Q: What does r2SCAN+rVV10 give for CsCd$_4$As$_3$ (cesium cadmium arsenide) (R-3m, no. 166)?
A: The absorptance averaged over the solar spectrum in the opaque limit is 63 %, the visible light transmission (VLT) through a 10 nm film is 48 %, the energy width ΔE of the hyperbolic window is 0.00 eV and the mean imaginary dielectric constant ε₂ due to interband transitions at wavelengths of 800 to 2500 nm is 3.5.

Task: estimate the DD-RSH-CAM result for Zr on La's site in Sr2LaGaO5 (Fmmm).
Answer: (1+/1−) defect level above the top of the valence band 4.96 eV and (1+/1−) defect level below the bottom of the conduction band 1.34 eV

Q: What does r2SCAN meta-GGA give for the W-Mn-Co compound WMnCo$_2$ (P4/mmm, no. 123)?
A: The absorption cross section per unit volume of a small sphere in water from 400 to 700 nm is 8.2 μm²/μm³ and the absorption cross section per unit volume of a small sphere in water from 700 to 1350 nm is 4.7 μm²/μm³.

Task: estimate the r2SCAN+U result for NiPtGeO$_6$ (P-31c, no. 163).
Answer: abs(m$_{spin}$) on Ni (SOC) 1.77 Bohr magnetons, abs(m$_{spin}$) on Pt (SOC) 0.32 Bohr magnetons, abs(m$_{spin}$) on O (SOC) 0.26 Bohr magnetons and total spin moment M$_{spin}$ with spin–orbit coupling (SOC) 3.87 μB per formula unit

Q: What does r2SCAN+rVV10 give for C15H11NS (Cmc21)?
A: The Pugh's ratio B/G is 2.13, the longitudinal elastic wave velocity (v$_l$) is 3.68 km/s, the speed of sound (transverse waves) is 1.98 km/s, the average speed of sound is 2.21 km/s, the Debye temp. is 307 K and the minimum phonon thermal conductivity is 0.92 W/m-K.

Task: estimate the r2SCAN meta-GGA result for SrAlTaO5 (C2/c).
Answer: Fröhlich coupling constant α for holes 5.09, hole polaron binding energy 389 meV and effective longitudinal optical phonon frequency 71 meV

Q: What does r2SCAN with HSE06 band edges give for Er on the Zn site in Zn$_3$BeS$_4$ (zinc beryllium sulfide) (I-42m, no. 121) (site 2a at 0 0 0, in the growth that favours it most)?
A: The charge-state +1 formation energy (E$_F$ at the VB maximum) is -0.56 eV, the charge-state 0 formation energy (E$_F$ at the VB maximum) is 2.79 eV, the charge-state -1 formation energy (E$_F$ at the VB maximum) is 6.31 eV, the charge-state -2 formation energy (E$_F$ at the VB maximum) is 10.70 eV and the charge-state -3 formation energy (E$_F$ at the VB maximum) is 14.64 eV.

Q: What does r2SCAN meta-GGA give for the Ni-Ga-Sn compound Ni$_6$GaSn (P4/mmm, no. 123) (remark: the magnetic order is undecided)?
A: The max. atomic moment is 0.52 Bohr magnetons, the saturation magnetization is 0.00 T, the absolute spin polarisation at the Fermi level is 0.00 % and the energy advantage of parallel spin alignment over the best alternative arrangement is -2 meV per magnetic atom.

Q: What does r2SCAN meta-GGA give for La$_2$RhPtP$_2$ (lanthanum rhodium platinum phosphide) (P-6m2, no. 187)?
A: The plasma energy is 3.39 eV, the Fermi velocity v$_F$ (rms) is 5.88 ×10⁵ m/s, the figure of merit ρ$_{0λ}$ is 25.8 ×10⁻¹⁶ Ω m², the ω$_p$,min is 0.76 eV, the max. plasma freq. is 4.12 eV and the ρ$_{0λ}$ along the best axis is 17.5 ×10⁻¹⁶ Ω m².

Task: estimate the PET-OMat-S (machine-learned potential) result for ordered YW$_{0.5}$Mo$_{0.5}$ (P4mm, no. 99).
Answer: lowest optical phonon frequency at Γ (imaginary shown as negative) 68.56 cm^-1

Task: estimate the HSE06 hybrid DFT result for the Sr-Ti-Pt-Ga compound SrTiPt$_2$Ga (I-4m2, no. 119) (-1.5% biaxial strain in the (001) plane, other dimensions held).
Answer: lowest optical phonon frequency at Γ (imaginary shown as negative) 95.50 cm^-1

Task: estimate the r2SCAN+rVV10 result for TlAg2RhBr6 (R-3).
Answer: average net Bader charge per Tl atom 0.68 e, average net Bader charge per Ag atom 0.50 e, average net Bader charge per Rh atom 0.74 e and average net Bader charge per Br atom -0.40 e